Compound	Space group	Case	lab value	Theory	Remark	Result
Rb3TlF6	I4/mmm, #139	-	-	DFT-HSE06	-	calculated bandgap energy 4.92 eV
layered α-lithium metaaluminate	-	-	-	an optimally tuned hybrid	-	calculated bandgap energy 10.26 eV
NbWSe4	Cm, #8	two-dimensional crystal, 1 layer	-	PBE+D3(BJ)	-	energy of cleavage 0.63 J/m^2
Li4La3Cu	P4/mmm	-	-	DFT-r2SCAN	-	density 4.32 g cm⁻³; energy relative to the most stable decomposition products 118 meV/atom; cohesive energy of the solid 2.67 eV atom⁻¹; density of states at the Fermi level 0.63 per eV per atom
Li2AuGa	F-43m	-	-	PET-OMAD-S (machine-learned potential)	without LO-TO splitting	highest optical phonon frequency at Γ 399 1/cm
LaTeCl	P4/nmm	-	-	r2SCAN+rVV10	-	density 5.89 g cm⁻³; energy relative to the most stable decomposition products -40 meV/atom; cohesive energy of the solid 5.05 eV atom⁻¹
TbAu2In	Fm-3m	-	-	DFT-r2SCAN	-	density 13.20 g cm⁻³; density of states at the Fermi level 0.38 per eV per atom
VMoOsRh	P2/m, #10	-	-	DFT-r2SCAN	-	volume per atom 14.1 Å³ per atom
MgCu4Sn	F-43m, #216	-	-	r2SCAN, for the best-conducting or the mean polarisation	-	photon energy at which the imaginary part of the interband dielectric function reaches 1 (highest-conductivity polarization or polarization average) 0.61 eV
CsNaCd3O4	Cm, #8	-	-	DFT-HSE06	-	calculated bandgap energy 1.98 eV
VBrCl	Pc, #7	-	-	r2SCAN+rVV10	-	magnetic moment 0.00 μB per atom
WSSe	R3m, #160	two-dimensional crystal, 1 layer	-	CHGNet 0.3.0+D3(BJ) (machine-learned potential)	-	energy of cleavage 0.53 J/m^2
Ba2TiOF6	Cc	-	-	DFT-PBEsol	-	ΔH_f -3.70 eV atom⁻¹
B2PSb	R3m, #160	-3% uniaxial strain along [0001]	-	PBE0@PBE	-	calculated bandgap energy 1.66 eV
fcc platinum	-	-1.5% biaxial strain in the (001) plane	unstrained Pt (Fm-3m): resistivity 9.81 μΩ cm (273 K, bulk metal)	DFT-PBEsol	-	intrinsic resistivity at 300 K 7.8 uOhm cm
PdGeP	Pbca	-	-	r2SCAN+rVV10	-	magnetic moment 0.00 μB per atom
LiCuO	Cmme, #67	-	-	DFT-HSE06	-	magnetic moment 0.00 μB per atom
MnRuO4	I4_1md, #109	-	-	r2SCAN+U	-	spin polarisation of the current along its most favourable direction 32 %; largest altermagnetic band splitting 0.58 eV; average AM spin splitting 0.147 eV; energy gain of the most stable altermagnetic configuration over the lowest non-altermagnetic one 1.4 meV per magnetic atom
MnCrTe2I	Pnma, #62	-	-	DFT-r2SCAN	-	density 5.69 g cm⁻³; energy relative to the most stable decomposition products 43 meV/atom; cohesive energy of the solid 3.07 eV atom⁻¹
manganese metagermanate perovskite	-	-	MnGeO3 (orthopyroxene, Pbca): density 4.777 g/cm³ (calculated from lattice constants, X-ray diffraction)	DFT-r2SCAN	-	density 6.05 g cm⁻³; energy relative to the most stable decomposition products 76 meV/atom; cohesive energy of the solid 4.94 eV atom⁻¹
MnGeP2 (manganese germanium diphosphide)	I-42d, #122	-	-	DFT-r2SCAN	-	largest altermagnetic band splitting 0.33 eV; average AM spin splitting 0.044 eV; energy gain of the most stable altermagnetic configuration over the lowest non-altermagnetic one 33.3 meV per magnetic atom
LaCo2B2	I4/mmm, #139	-	-	CHGNet 0.3.0 (machine-learned potential)	-	volume per atom 13.0 Å³ per atom
VCoAs	Pnma, #62	-	-	r2SCAN linear response, mean field	-	Néel temperature in the mean-field approximation (linear response) 857 K
InGaAlSb3	P3m1, #156	-	-	DFT-PBEsol	doubtful	Hill-averaged shear modulus G_H 23.00 GPa; polycrystalline Young's modulus (Hill) 59.60 GPa; elastic constant C11 80.20 GPa; elastic constant C12 38.20 GPa; elastic constant C13 26.47 GPa; elastic constant C33 95.40 GPa